Computed values

Task: estimate the r2SCAN + SOC result for holes in InAlSb<sub>2</sub> in #115 (remark: The undoped crystal's own electrons and holes change the coefficient by 10 μV/K or more up to 10¹⁸ per cm³ at 900 K, and the second set's often at heavier doping and lower temperature too. Those values hang on the gap, and on giving electrons and holes the same relaxation time. r2SCAN usually makes a gap too narrow. HSE06 gives these bands a gap of 1.02 eV).
Answer: (PF/τ)_max (300 K) 4.9 ×10¹⁰ W/(m K² s), (PF/τ)_max (600 K) 16 ×10¹⁰ W/(m K² s) and (PF/τ)_max (900 K) 34 ×10¹⁰ W/(m K² s)

Q: What does HSE06 + SOC give for holes in RuGa2 in Fddd?
A: The maximum PF/τ at 300 K with a Seebeck coefficient of at least 100 μV/K in magnitude is 2.0 ×10¹⁰ W/(m K² s), the maximum PF/τ at 600 K with a Seebeck coefficient of at least 100 μV/K in magnitude is 10 ×10¹⁰ W/(m K² s) and the maximum PF/τ at 900 K with a Seebeck coefficient of at least 100 μV/K in magnitude is 30 ×10¹⁰ W/(m K² s).

Q: What does HSE06 + SOC give for holes in SbSeS<sub>5</sub> in #1?
A: The (PF/τ)_max (300 K) is 9.5 ×10¹⁰ W/(m K² s), the (PF/τ)_max (600 K) is 10 ×10¹⁰ W/(m K² s) and the (PF/τ)_max (900 K) is 10 ×10¹⁰ W/(m K² s).

Q: What does HSE06 + SOC give for holes in YScO3 in P63/mmc?
A: The (PF/τ)_max (300 K) is 21 ×10¹⁰ W/(m K² s) and the (PF/τ)_max (600 K) is 52 ×10¹⁰ W/(m K² s).

Task: estimate the r2SCAN + SOC result for n-type conduction in Al<sub>2</sub>SiTe in #122.
Answer: (PF/τ)_max (300 K) 9.5 ×10¹⁰ W/(m K² s), (PF/τ)_max (600 K) 26 ×10¹⁰ W/(m K² s) and (PF/τ)_max (900 K) 50 ×10¹⁰ W/(m K² s)

Q: What does r2SCAN + SOC give for electrons in Sr3ZnTa2O9 in P-3m1?
A: The maximum PF/τ at 300 K with a Seebeck coefficient of at least 100 μV/K in magnitude is 3.8 ×10¹⁰ W/(m K² s).

Q: What does HSE06 + SOC give for n-type conduction in AgGe<sub>2</sub>As<sub>3</sub> in #9?
A: The maximum PF/τ at 900 K with a Seebeck coefficient of at least 100 μV/K in magnitude is 30 ×10¹⁰ W/(m K² s).

Q: What does HSE06 + SOC give for n-type conduction in MgAl<sub>2</sub>S<sub>4</sub> in #166?
A: The (PF/τ)_max (300 K) is 24 ×10¹⁰ W/(m K² s), the (PF/τ)_max (600 K) is 66 ×10¹⁰ W/(m K² s) and the (PF/τ)_max (900 K) is 110 ×10¹⁰ W/(m K² s).